crystal; symmetry; method; result
Ba2ZnS3; #63; HSEsol; unit cell volume (24 atoms) 679.2 Å³
ordered In0.125Ga0.875N; #8; r²SCANh; "unit cell volume 376.6 Å³; number of atoms in the cell 32"